La2MgPt3Al4 (P-4m2) / r2SCAN meta-GGA / formation energy relative to the convex hull: 54 meV per atom / cohesive energy of the solid: 5.08 eV atom⁻¹ / electronic density of states at the Fermi level N(E$_{F}$): 0.62 per eV per atom / γ$_{bare}$: 14.6 mJ/(mol K²) / theoretical density: 8.16 g/cm^3 / formation energy E$_{f}$ calculated with spin–orbit coupling (SOC): -0.978 eV atom⁻¹
orthorhombic Ca$_{2}$NiPd$_{2}$ (No. 71) / r2SCAN meta-GGA / formation energy relative to the convex hull: 40 meV per atom / cohesive energy of the solid: 3.90 eV atom⁻¹ / electronic density of states at the Fermi level N(E$_{F}$): 0.37 per eV per atom / γ$_{bare}$: 4.40 mJ/(mol K²) / theoretical density: 5.83 g/cm^3
orthorhombic GaTeF (No. 58) / r2SCAN+rVV10 / S$_{vib}$ at 50 K: 17.7 J/(mol K) / S$_{vib}$ at 100 K: 44.1 J/(mol K) / S$_{vib}$ at 200 K: 83.4 J/(mol K) / S$_{vib}$ at 298 K: 109.5 J/(mol K) / S$_{vib}$ at 600 K: 159.3 J/(mol K) / S$_{vib}$ at 1000 K: 196.8 J/(mol K)
CoIn3Ni4 (P4/mmm) / PBEsol+DMFT (remark: doubtful: the result may have an error that comes from the set-up or the analysis) / Sommerfeld coefficient γ: 27.904 mJ/(mol K²)
Ba2PtO4 (I4/mmm) / r2SCAN meta-GGA / formation energy relative to the convex hull: 62 meV per atom / cohesive energy of the solid: 5.03 eV atom⁻¹ / electronic density of states at the Fermi level N(E$_{F}$): 0.44 per eV per atom / γ$_{bare}$: 7.21 mJ/(mol K²) / theoretical density: 8.06 g/cm^3 / formation energy E$_{f}$ calculated with spin–orbit coupling (SOC): -2.039 eV atom⁻¹
TaCo (P63/mmc) / PBEsol+DMFT / Sommerfeld coefficient γ: 6.724 mJ/(mol K²)
82.2TiO$_{2}$·11.1Nb$_{2}$O$_{5}$·6.7PbO glass / r2SCAN+rVV10 (remark: a learned potential made the glass) / phonon entropy S$_{ph}$ (T = 300 K): 2.20 k_B per atom / ZPE: 72.8 meV per atom
NiAsS (P213) / r2SCAN meta-GGA / formation energy relative to the convex hull: 0.0 meV per atom / cohesive energy of the solid: 3.87 eV atom⁻¹ / electronic density of states at the Fermi level N(E$_{F}$): 0.50 per eV per atom / γ$_{bare}$: 3.57 mJ/(mol K²) / theoretical density: 6.02 g/cm^3; vs experiment: density = 5.9 g/cm³ (gersdorffite, average for mineral)
rhombohedral VO (vanadium monoxide) (No. 166) / PBEsol+DMFT / Sommerfeld coefficient γ: 6.272 mJ/(mol K²)
CaLaGa2 (P4/mmm) / r2SCAN meta-GGA / formation energy relative to the convex hull: 95 meV per atom / cohesive energy of the solid: 3.47 eV atom⁻¹ / electronic density of states at the Fermi level N(E$_{F}$): 0.60 per eV per atom / γ$_{bare}$: 5.64 mJ/(mol K²) / theoretical density: 5.17 g/cm^3
minrecordite (CaZn(CO$_{3}$)$_{2}$) / r2SCAN meta-GGA / isochoric heat capacity C$_{V}$ at T = 50 K: 26 J/(mol K) / isochoric heat capacity C$_{V}$ at T = 100 K: 75 J/(mol K) / isochoric heat capacity C$_{V}$ at T = 200 K: 128 J/(mol K) / isochoric heat capacity C$_{V}$ at T = 298 K: 157 J/(mol K) / isochoric heat capacity C$_{V}$ at T = 600 K: 207 J/(mol K) / isochoric heat capacity C$_{V}$ at T = 1000 K: 230 J/(mol K)
trigonal ordered CoSe$_{0.5}$S$_{1.5}$ (No. 164) / r2SCAN+rVV10 / formation energy relative to the convex hull: 116 meV per atom / cohesive energy of the solid: 4.01 eV atom⁻¹ / electronic density of states at the Fermi level N(E$_{F}$): 0.72 per eV per atom / γ$_{bare}$: 5.07 mJ/(mol K²) / theoretical density: 5.19 g/cm^3